Calculated properties

Task: estimate the r²SCAN+rVV10 result for LaCuSe₂ (space group P2/m, No. 10).
Answer: DOS-weighted average of E − E_VBM over occupied Se 4p states -2.63 eV

Q: What does r²SCAN+rVV10 give for In₃TeI₇ (space group P3m1, No. 156)?
A: The DOS-weighted average of E − E_VBM over occupied Te 5p states is -1.39 eV, the I 5p electron count per atom (filled states) is 5.2 and the DOS-weighted average of E − E_VBM over occupied I 5p states is -1.56 eV.